Calculated properties

We ran PBEsol on Pb3F5I [Cmc21] and found that its unit cell volume (Z = 4) is 709.7 Å³.